DFT results

MgV2Se4 (Fd-3m) / r2SCAN (remark: another spin order may be lower) / total spin moment: 4.00 μB per formula unit
Fe₅CrTi₆N₂ (No. 166) / r2SCAN / total spin moment: 6.48 μB per formula unit
ZrFe3Co2 (Imm2) / PBEsol / total spin moment: 8.75 μB per formula unit
Zr2Te (Pnma) / r2SCAN / total spin moment: 0.00 μB per formula unit
Fe₇Mn (No. 10) / PBE (remark: another spin order may be lower) / total spin moment: 16.05 μB per formula unit
LiCu3Si (Cmcm) / r2SCAN / total spin moment: 0.00 μB per formula unit
BeCd₂Te₃ (No. 136) / r2SCAN+rVV10 / total spin moment: 0.00 μB per formula unit
Ni₃V₂ (No. 63) / PBEsol (remark: other calculations of this phase find no net moment) / total spin moment: 1.22 μB per formula unit
V₂NdPbO₅ (No. 123) / PBEsol (remark: another spin order may be lower) / total spin moment: 4.46 μB per formula unit
Lu2Ni2I (P63/mmc) / r2SCAN+rVV10 / total spin moment: 0.00 μB per formula unit
Ni₄Ti₃ (No. 148) / r2SCAN / total spin moment: 0.00 μB per formula unit
In₁₄Co₇Zr₉ (No. 225) / r2SCAN+rVV10 / total spin moment: 2.63 μB per formula unit
Bi2O3 (P-421c) / r2SCAN+rVV10 / total spin moment: 0.00 μB per formula unit
PbGaCo₄Mn₂ (No. 166) / r2SCAN (remark: another spin order may be lower) / total spin moment: 9.84 μB per formula unit
MoP2 (Cmc21) / r2SCAN / total spin moment: 0.00 μB per formula unit
Pd5B (P21/c) / revTPSS / total spin moment: 0.00 μB per formula unit